Simulation summary

Crystal	Space group	Method	Span between the two doping limits [eV]
Mg₁₁ZnSe₁₂	No. 156	derived from HSE06, and from the study of doping limits (r2SCAN+rVV10, against HSE06's band edges)	1.46
Hg₂CdSe₃	No. 9	derived from HSE06, and from the study of doping limits (r2SCAN+rVV10, against HSE06's band edges)	1.25